Calculations on orthorhombic Co8Ge3Si (Imm2) with DFT (LDA) yield a cell volume V of 257.2 Å³ and a number of formula units Z of 2.